Computed values

[r²SCAN0] triclinic NaPO3 (sodium metaphosphate) (P-1): volume of the conventional unit cell = 375.0 Å³, number of formula units Z = 6
[DFT-r2SCAN] orthorhombic NbBa2O3N (Pnma): cell volume = 524.2 Å³, number of atoms in the cell = 28
[DFT-r2SCAN] hexagonal Au3CuBa4 (P-6m2): volume of the unit cell = 321.4 Å³, number of formula units Z = 1, volume per atom = 40.17 Å³
[SevenNet-l3i5+D3(BJ) (machine-learned potential)] trigonal ordered Hf0.5Zr0.5S2 (P-3m1): cell volume (12 atoms) = 262.1 Å³